Calculated properties

[HSEsol] Zn₃CdTe₄ in #121: cell volume V = 469.6 Å³, number of formula units Z = 2